SrUO4 (R-3m): calculated and measured properties

### Lattice constant c
| source | value | notes |
|---|---|---|
| HSE | 18.38 Å | calculated |
| r²SCAN | 18.55 Å | calculated |
| GGA-PBEsol | 18.47 Å | calculated |
| measured | 18.37 Å | - |

### Formation energy
| source | value | notes |
|---|---|---|
| r²SCAN | -3.451 eV/atom | calculated |
| r2SCAN+rVV10 | -3.498 eV/atom | calculated |
| BEEF-vdW | -3.226 eV/atom | calculated |
| N12 | -3.148 eV/atom | calculated |
| GGA-PBE | -3.186 eV/atom | calculated |
| HSE | -3.345 eV/atom | calculated |
| GGA-PBEsol | -3.253 eV/atom | calculated |
| measured | -1989.6 kJ/mol, or -3.4368 eV/atom | formation enthalpy, α, 298.15 K, critically selected value from earlier measurements |
| measured | -1990.3 kJ/mol, or -3.438 eV/atom | formation enthalpy, α, 298.15 K, solution calorimetry |
| measured | -469.6 kcal/mol, or -3.394 eV/atom | formation enthalpy, α, 298 K, solution calorimetry |

### Lattice constant a
| source | value | notes |
|---|---|---|
| GGA-PBEsol | 3.891 Å | calculated |
| r²SCAN | 3.921 Å | calculated |
| HSE | 3.912 Å | calculated |
| measured | 3.99 Å | - |